orthorhombic BrSbSe in Cmc2_1, #36 by r2SCAN+D3(BJ)-ATM => unit-cell volume 361.8 Å³, number of atoms in the cell 12
BeHgCdSe3 in Imm2 by PET-OMat-S (machine-learned potential) => unit-cell volume (12 atoms) 305.2 Å³, volume per atom 25.43 Å³
trigonal O9Pb3TaZr2 in P-3m1, #164 by MACE-MPA-0 (machine-learned potential) => unit-cell volume (15 atoms) 218.1 Å³
rhombohedral BiLaO6Sn2 in R-3, #148 by r²SCAN => unit-cell volume (hexagonal axes, Z = 3) 500.4 Å³
orthorhombic CNi4 in Pmma, #51 by r²SCAN => unit-cell volume 100.9 Å³, number of formula units Z 2
orthorhombic CoPPd in Pnma, #62 by r²SCAN => unit-cell volume 145.8 Å³, number of atoms in the cell 12
orthorhombic N2O2Ti3 in Cmmm, #65 by r²SCAN => unit-cell volume (Z = 2) 144.6 Å³
hexagonal Cd2HgS3 in P6_3mc, #186 by Stillinger-Weber (force field) => unit-cell volume (12 atoms) 299.2 Å³
tetragonal Ba3Bi5Sb4 in P4/mmm, #123 by r2SCAN+rVV10 => unit-cell volume 384.7 Å³, number of formula units Z 1
trigonal GeHf3Sn2 in P3m1, #156 by HSE03 => unit-cell volume (Z = 1) 150.4 Å³
tetragonal Ni2PdSc3 in P4/mmm, #123 by PET-OMat-S (machine-learned potential) => unit-cell volume (Z = 1) 99.83 Å³, volume per atom 16.64 Å³
orthorhombic ordered YPt5Al1.5Ga0.5 in Amm2, #38 by GGA-PBEsol => unit-cell volume (32 atoms) 497.8 Å³
tetragonal GaInPt2 in P4/mmm, #123 by optPBE-vdW => unit-cell volume 68.22 Å³, number of formula units Z 1
orthorhombic Nb2P4TaW in Fmm2, #42 by r²SCAN => unit-cell volume 496.5 Å³, number of atoms in the cell 32, volume per atom 15.52 Å³
trigonal C3HfTa2 in P-3m1, #164 by r²SCAN => unit-cell volume (Z = 1) 69.12 Å³, volume per atom 11.52 Å³
orthorhombic Br3CsPb in Pnma, #62 by CHGNet 0.3.0 (machine-learned potential) => unit-cell volume (Z = 4) 808.9 Å³, volume per atom 40.44 Å³